Na2Mn2VSe6 (C2/m) | r2SCAN | spin polarization of the current: 100 %
TaMo$_{2}$Te$_{2}$Se$_{4}$ (P3m1) | r2SCAN+rVV10 | spin polarization of the current: -37 %
NpPu$_{2}$F$_{11}$ (Ibam) | r2SCAN+U | spin polarization of the current: 100 %
ordered VSe$_{0.5}$S$_{1.5}$ (C2/m) | r2SCAN+rVV10 | spin polarization of the current: -66 %
Ni$_{3}$Sb(PO$_{4}$)$_{4}$ (Pm) | r2SCAN+U | spin polarization of the current: 100 %